Simulation summary

compound & symmetry & case & functional & remark & result \\
\hline
Co$_2$VSi$_3$ (11-20) & R3m & 3.7 Å thin film & r²SCAN & - & density of electronic states g(E) within roughly 0.2 eV on either side of the Fermi level 0.688 states/eV per atom \\
Al$_5$CuRh$_4$ & P4/mmm & - & HSE06 & - & density of electronic states g(E) within roughly 0.2 eV on either side of the Fermi level 0.177 states/eV per atom \\
VSnTe$_4$ & P-6m2 & - & PBEsol+SOC & - & density of electronic states g(E) within roughly 0.2 eV on either side of the Fermi level 0.526 states/eV per atom; largest single-site spin moment (m$_{max}$) 1.011 μ_B; largest magnitude of the atomic orbital moment μ$_L$ 0.001 μ_B \\
ordered Sn$_{0.5}$Si$_{0.5}$P & I-42d & - & HSE06 & - & density of electronic states g(E) within roughly 0.2 eV on either side of the Fermi level 0.056 states/eV per atom \\
ReCaBa$_2$O$_6$ & I4/m & - & PBEsol+SOC & - & density of electronic states g(E) within roughly 0.2 eV on either side of the Fermi level 0.455 states/eV per atom \\
La$_2$PSe & P4/mmm & fixed La$_2$AsSe cell & LDA (VWN) & - & density of electronic states g(E) within roughly 0.2 eV on either side of the Fermi level 0.430 states/eV per atom; average v$_F$ 6.057 10⁵ m/s \\
In$_3$Y$_3$Si & Imm2 & - & r²SCAN & doubtful: the average over energy may be far from the value at the Fermi level itself, and can even change the other way & density of electronic states g(E) within roughly 0.2 eV on either side of the Fermi level 0.648 states/eV per atom \\
Zn$_4$Sc$_3$Si$_2$ & P-62m & - & PBEsol & - & density of electronic states g(E) within roughly 0.2 eV on either side of the Fermi level 0.358 states/eV per atom; Voigt–Reuss–Hill shear modulus 77.96 GPa; Young's modulus (Voigt–Reuss–Hill average) 187.4 GPa; C$_{11}$ 193.8 GPa; C$_{12}$ 49.77 GPa; C$_{13}$ 67.17 GPa \\
Cu$_2$AgPt & P2/m & - & WC & - & density of electronic states g(E) within roughly 0.2 eV on either side of the Fermi level 0.347 states/eV per atom; average v$_F$ 7.194 10⁵ m/s \\
SbTeSe3 & P21/m & at 1.5 GPa & OFR2 & doubtful: the cell's symmetry or starting geometry may have kept it from a lower structure & density of electronic states g(E) within roughly 0.2 eV on either side of the Fermi level 0.385 states/eV per atom \\
GaTiZr$_2$ & P4/mmm & fixed Zr$_2$TiSn cell & HSE06 & - & density of electronic states g(E) within roughly 0.2 eV on either side of the Fermi level 0.772 states/eV per atom \\
AlTa$_2$ & P-62m & - & LDA & - & density of electronic states g(E) within roughly 0.2 eV on either side of the Fermi level 0.908 states/eV per atom \\
ScTe & P6$_3$/mmc & +1.5% biaxial strain parallel to (10-10) & SCAN+rVV10 & - & density of electronic states g(E) within roughly 0.2 eV on either side of the Fermi level 0.575 states/eV per atom; E$_{strained}$ − E$_{unstrained}$ 2.826 meV/atom; average of the two in-plane principal stresses (tension taken as positive) 1.496 GPa \\
HfCo$_2$Si$_2$ & I4/mmm & strained +3.6% in shear between [100] and [001] & PBEsol & - & density of electronic states g(E) within roughly 0.2 eV on either side of the Fermi level 0.507 states/eV per atom; E$_{strained}$ − E$_{unstrained}$ 6.353 meV/atom; σ$_{shear}$ 4.354 GPa \\
IrRhSrGe$_2$ & I-4m2 & +1% biaxial strain parallel to (110) & vdW-DF-cx & - & density of electronic states g(E) within roughly 0.2 eV on either side of the Fermi level 0.282 states/eV per atom; E$_{strained}$ − E$_{unstrained}$ 2.594 meV/atom; average of the two in-plane principal stresses (tension taken as positive) 2.082 GPa \\
Fe$_2$MnGe & - & (110) slab, with a thickness of about 8 Å & HSE06 & - & density of electronic states g(E) within roughly 0.2 eV on either side of the Fermi level 0.289 states/eV per atom; electron spin polarization in an energy window around E$_F$ 7.52 %; largest single-site spin moment (m$_{max}$) 3.861 μ_B \\